Calculated properties

We ran r2SCAN+rVV10 on ZnB2C8N8 (space group P-3m1) and found that its E_hull is 556 meV per atom, its cohesive energy (E_coh) is 5.80 eV/atom and its mass density is 1.73 g/cc.
When 64.2HfO2-28.9TiO2-7La2O3 glass (mol%) is calculated with r2SCAN+rVV10 (remark: a learned potential made the glass), the ρ is 7.527 g/cc, the Young's modulus is 126.268 GPa, the average coordination number of the cations is 6.264, the bond length (mean) is 2.131 Å and the formation energy per atom (E_form) is -3.629 eV/atom.